Compound, Symmetry, Method, Result
CaIrAl5, P4/mmm, r2SCAN, nearest neighbours (Ir–Al) 2.53 Å; nearest neighbours (Al–Al) 2.67 Å; nearest neighbours (Ca–Al) 3.00 Å
WNbGe2, P-6m2, PET-OMAD-S (machine-learned potential), volume 16.2 Å³ per atom
UTe2I2, C2/m, r2SCAN+rVV10, mean Bader charge (U) 1.82 e; mean Bader charge (Te) -0.36 e; mean Bader charge (I) -0.55 e
RhNb3(PO4)6, R3, r2SCAN, bulk over shear modulus 1.41; longitudinal sound speed 5.97 km/s; transverse sound speed 3.61 km/s; mean sound speed 3.99 km/s; Debye temperature 494 K; minimum lattice thermal conductivity 1.3 W/(m K)